{"compound": "MgTi3C", "space_group": "Pm-3m", "method": "DFT (LDA)", "unit cell volume [Å³]": 73.15, "number of atoms in the cell": 5}
{"compound": "BaNi3P8", "space_group": "Cmcm", "method": "DFT (r2SCAN)", "unit cell volume [Å³]": 859.2, "number of atoms in the cell": 48}